Simulation summary

chalcopyrite CdSb₂Si by HSE06 + spin-orbit coupling -> undoped Seebeck coefficient (600 K) -338 μV/K, undoped Seebeck coefficient (900 K) -216 μV/K
platinum rhodium sulfide (PtRh₂S₄) (#227) by r2SCAN -> volume 17 Å³ per atom
Ir-Pt-Zn compound IrPt₂Zn₆ (#12) by r2SCAN -> electrons per atom (filled shells, Ir 5d) 8.6, band centre from the Fermi level (filled shells, Ir 5d) -2.35 eV, electrons per atom (filled shells, Pt 5d) 9.3, band centre from the Fermi level (filled shells, Pt 5d) -3.58 eV, electrons per atom (filled shells, Zn 3d) 10, band centre from the Fermi level (filled shells, Zn 3d) -7.58 eV
scrutinyite (plumbic oxide) by HSE12 -> computed smallest direct gap 0.458 eV
C₁₀H₈I₂N₂O₂Pb (#15) by r²SCAN+rVV10 shifted to the HSE06 gap -> refractive index at long wavelengths 2.02, electronic permittivity 4.09, refractive index at 589 nm 2.13, birefringence at long wavelengths 0.228, birefringence at 589 nm 0.268, Abbe number 12
cesium lithium titanium fluoride (Cs₂LiTiF₆) (#12) by HSE06 -> sizes of the largest moments within atomic spheres (Ti) 0.71 μB
BeCN2 (I-4m2), Fe on Be's site by r²SCAN with HSE06 band edges (remark: further charges may be stable) -> transition level above valence band (+1/0) 1.27 eV, transition level below conduction band (+1/0) 3.73 eV, transition level above valence band (0/-1) 3.44 eV, transition level below conduction band (0/-1) 1.57 eV, transition level above valence band (-1/-2) 4.72 eV, transition level below conduction band (-1/-2) 0.28 eV
O₆PSrV (#14), T = 300 K by r2SCAN -> median free path (heat carriers) 17 nm, median speed (heat carriers) 2.6 km/s, median lifetime (heat carriers) 5.4 ps
Hf-Ru-Al compound Hf₄Ru₅Al (#123) by r2SCAN -> absorption of a small sphere in water (400 to 700 nm) 9.6 μm²/μm³, absorption of a small sphere in water (700 to 1350 nm) 4.3 μm²/μm³
ScMgIrPd (P4mm) by r2SCAN -> width of hyperbolic range 0.00 eV, mean interband ε2 from 800 to 2500 nm 61
NOSe₂Tb₃ (#12) by r2SCAN -> field gradient Vzz (O) -1.66 ×10²¹ V/m², field gradient's asymmetry (O) 0.78, quadrupole coupling size (O) 1.03 MHz, highest NQR line (O) 0.282 MHz, field gradient Vzz (N) -1.74 ×10²¹ V/m², field gradient's asymmetry (N) 0.17
chalcopyrite CaGeN₂ by HSE06+D3 -> computed least direct gap 4.26 eV, density 4.62 g/cm³, energy above competing phases -149 meV/atom
monoclinic FFeKO₄S by HSE06 -> computed least direct gap 4.12 eV
barium ditelluride (BaTe₂) (#140) by r²SCAN + spin-orbit coupling (remark: The undoped crystal's own electrons and holes change the coefficient by 10 μV/K or more up to 10¹⁸ per cm³ at 600 K and up to 10¹⁹ at 900 K, and the second set's often at heavier doping and lower temperature too. Those values hang on the gap, and on giving electrons and holes the same relaxation time. r2SCAN usually makes a gap too narrow. HSE06 gives these bands a gap of 1.06 eV) -> undoped Seebeck coefficient (600 K) -24 μV/K, undoped Seebeck coefficient (900 K) -21 μV/K
Sc-Cu compound Sc₃Cu₂ (#123) by r2SCAN -> states at the Fermi level per eV per atom of its element (Sc 3d) 0.78, states at the Fermi level per eV per atom of its element (Cu 3d) 0.095
WPt6Cu5 (Cmmm) by r2SCAN -> interband ε2 (3 eV) 18, interband ε2 (5 eV) 6.5
NbPtGa (F-43m) by r2SCAN -> largest shear thickness coupling k2 0.1 %, largest clamped film e31f 0.18 C/m², largest harvesting figure 0.13 GPa
manganese nitride (Mn₄N₃) (#139) by r2SCAN -> energy of formation -0.6 eV per atom
C₁₀H₈CdClN₃O₂ (#2) by r²SCAN+rVV10 -> energy above hull 212 meV/atom, cohesive energy 5.00 eV/atom, density 2.13 g/cm³
Al2Tl2SSe3 (P3m1) by r2SCAN -> computed band gap 0.1 eV
ClCu₃S₃Te (#160) by r2SCAN -> energy above hull 27 meV/atom, cohesive energy 3.32 eV/atom, density 4.67 g/cm³, formation energy with spin-orbit coupling -0.307 eV/atom
terbium protactinium selenide (TbPaSe₄) (#12) by r²SCAN+rVV10 (remark: 4f levels left out) -> energy above hull 30 meV/atom, density 6.47 g/cm³
MgO₅Te₂ (#60), carbon substitutional on oxygen (C_O), Wyckoff 4c, x = 0, y = 0.44, z = 0.25, in the chemical potential limit that most favors the defect by r²SCAN with HSE06 band edges (remark: further charges may be stable) -> formation energy with Fermi level at valence band top (charge -2) 8.57 eV
chalcopyrite BeP₂Sn, antimony substitutional on tin (Sb_Sn), at the allowed chemical potentials that minimize its formation energy by r²SCAN with HSE06 band edges -> formation energy with Fermi level at valence band top (charge +1) 0.34 eV, formation energy with Fermi level at valence band top (charge 0) 1.56 eV, formation energy with Fermi level at valence band top (charge -1) 3.05 eV